Calculations on Li2TlIn [Fm-3m] with r²SCAN yield a total spin moment per formula unit of 0.00 μB.
With r²SCAN, we obtain for B2RuTa2 [No. 127] a total spin moment per formula unit of 0.00 μB.
With r²SCAN+rVV10, we obtain for Na2PO3 [P-31m] a total spin moment per formula unit of 0.00 μB.
With HSE06, we obtain for Cs3AuO3 [C2/m] a total spin moment per formula unit of 0.00 μB.
Calculations on NbO9VW [No. 156] with optB86b-vdW yield a total spin moment per formula unit of 0.00 μB.
With r²SCAN, we obtain for GaLa2MoO6 [No. 14] a total spin moment per formula unit of 0.00 μB.
Calculations on O3PbZr [No. 38] with r²SCAN0 yield a total spin moment per formula unit of 0.00 μB.
With PBEsol, we obtain for Fe4Co4SiGe3 [Pm] (remark: another spin order may be lower) a total spin moment per formula unit of 9.87 μB.
Calculations on O3Sb2 [No. 56] with r²SCAN+D4 yield a total spin moment per formula unit of 0.00 μB.
With PBEsol, we obtain for BaLaO6RuSr [No. 146] (remark: not the ground state) a total spin moment per formula unit of 3.0 μB.
With r²SCAN+rVV10, we obtain for Y5As4Te [Immm] a total spin moment per formula unit of 0.00 μB.
Calculations on RbNiH [Cmcm] with PBEsol+SOC yield a total spin moment per formula unit of 0.09 μB.